Computed values

| Formula | Symmetry | System | experiment | Functional | Remark | Result |
|---|---|---|---|---|---|---|
| C<sub>7</sub>H<sub>7</sub>NO<sub>6</sub>Sr | P-1 | self-trapped electron polaron | - | r²SCAN+rVV10 | the carrier may be free | trapping energy 0.44 eV; level below conduction band 1.04 eV; distortion energy 0.60 eV |
| BaSrO2 | R-3m | holes | - | r²SCAN+SOC | - | Seebeck coefficient at 300 K (doping 1e+18 per cm³) 752 μV/K; Seebeck coefficient at 300 K (doping 1e+19 per cm³) 555 μV/K; Seebeck coefficient at 300 K (doping 1e+20 per cm³) 362 μV/K; Seebeck coefficient at 300 K (doping 1e+21 per cm³) 196 μV/K |
| ZnInON | Pca2<sub>1</sub> | - | - | r²SCAN | - | electrons per atom (filled shells, Zn 3d) 9.9; band centre from the valence band top (filled shells, Zn 3d) -5.03 eV; electrons per atom (filled shells, In 5s) 0.7; band centre from the valence band top (filled shells, In 5s) -5.40 eV; electrons per atom (filled shells, In 5p) 1.0; band centre from the valence band top (filled shells, In 5p) -3.43 eV |
| K<sub>3</sub>TiBr<sub>7</sub> | Cm | - | - | r²SCAN+rVV10 shifted to the HSE06 gap | - | refractive index at long wavelengths 1.98; electronic permittivity 3.90; refractive index at 589 nm 2.53; birefringence at long wavelengths 0.134; birefringence at 589 nm 1.131; onset of direct absorption at 1 per μm 2.04 eV |
| BaNiF4 | Cmc21 | - | - | r²SCAN+U | - | electron effective mass 13.00 m_e |
| HfO<sub>2</sub>(100) (Pca2<sub>1</sub>) covered by TlAlF<sub>4</sub>(001) (P4/mmm) | - | - | - | r²SCAN+rVV10 | - | work of separation 0.26 J/m²; shortest distance across 3.05 Å; interface dipole -0.54 eV |
| Mn2CuSn2 | Pmma | - | - | r²SCAN | - | computed band gap with spin-orbit coupling 0.00 eV |
| Sc<sub>4</sub>As<sub>2</sub>Se<sub>3</sub> | C2/m | nonmagnetic calculation | - | r²SCAN | - | formation energy -1.73 eV/atom |
| IrPd2 | I4/mmm | - | - | PET-OMat-S (machine-learned potential) | - | shear modulus (Hill average) 76.83 GPa; Young's modulus (Hill average) 204.3 GPa; elastic constant C11 318.4 GPa; elastic constant C12 121.5 GPa; elastic constant C13 167.2 GPa; elastic constant C33 253.8 GPa |
| CaMg<sub>2</sub>Ag | Cmcm | (010) surface plane, Ca termination above 2 Mg | - | r²SCAN | - | surface energy 0.66 J/m2 |
| Rb2MgCrF6 | I4/mmm | - | - | r²SCAN+U | - | field gradient's asymmetry (Rb) 0.00; field gradient's asymmetry (Mg) 0.00 |
| Sn<sub>2</sub>GeO<sub>6</sub> | Pbcn | - | - | r²SCAN+rVV10 | - | density 6.92 g/cm³; energy above competing phases 29 meV/atom; cohesive energy 5.03 eV/atom |
| C40 CrSi2 | P6222 | - | smallest direct gap = 0.67 eV (optical absorption) | HSEsol | - | computed least direct gap 1.60 eV |
| Ba<sub>3</sub>MgNb<sub>2</sub>O<sub>9</sub> | P-3m1 | electron carriers | - | HSE06+SOC | - | highest power factor over relaxation time (300 K) 22 ×10¹⁰ W/(m K² s); highest power factor over relaxation time (600 K) 53 ×10¹⁰ W/(m K² s); highest power factor over relaxation time (900 K) 75 ×10¹⁰ W/(m K² s) |
| InAs<sub>1−x</sub>P<sub>x</sub> (x = 0.625)/In<sub>0.9375</sub>Ga<sub>0.0625</sub>As<sub>0.1875</sub>P<sub>0.8125</sub> interface on GaAs<sub>0.3125</sub>Sb<sub>0.6875</sub>(110) | - | - | - | HSE06+SOC | - | electron barrier from the first layer into the second 0.027 eV; hole barrier from the first layer into the second 0.072 eV; computed first layer's gap 0.928 eV; computed second layer's gap 1.027 eV |
| CaCu<sub>9</sub>Ge<sub>4</sub> | I4/mcm | - | - | r²SCAN | - | mean Bader charge (Ca) 1.46 e; mean Bader charge (Cu) -0.06 e; mean Bader charge (Ge) -0.22 e |
| Sr<sub>2</sub>Rh<sub>4</sub>CuSn<sub>3</sub> | P-4m2 | - | - | r²SCAN | - | width of hyperbolic range 0.00 eV; mean interband ε2 from 800 to 2500 nm 38 |
| Ba<sub>3</sub>SrNb<sub>2</sub>O<sub>9</sub> | P-3m1 | - | - | GW (G₀W₀@r²SCAN) | - | computed band gap 4.91 eV |
| ScHfAu<sub>4</sub>Si<sub>2</sub> | Amm2 | - | - | r²SCAN+rVV10 | - | computed band gap 0.00 eV |
| PuTiO5 | C2/m | - | - | r²SCAN | - | magnetic moment 0.00 μB/atom |
| LaTcNiSi<sub>2</sub> | I-4m2 | - | - | r²SCAN | - | unscreened plasma energy of free electrons 3.74 eV; least unscreened plasma energy over polarisations 3.16 eV; lowest plasmon 15.56 eV; plasmonic quality −ε1/ε2 at 633 nm 0.15; sunlight absorbed by an opaque piece 49 %; daylight through a 10 nm film 33 % |
| FrCr(SeO<sub>4</sub>)<sub>2</sub> | R-3 | - | - | r²SCAN+U | - | energy above hull 0.0 meV/atom; density 4.63 g/cm³; formation energy with spin-orbit coupling -1.372 eV/atom |
| Pb2HgS2Cl2 | C2/m | - | - | rev-vdW-DF2 | - | shear modulus (Hill average) 9.76 GPa; Young's modulus (Hill average) 25.59 GPa; Poisson's ratio (Hill average) 0.311; longitudinal speed of sound in a polycrystal 2.393 km/s; transverse speed of sound in a polycrystal 1.254 km/s |
| Sr6As2PN | P21/c | - | - | r²SCAN+rVV10 | - | formation energy -1.19 eV/atom |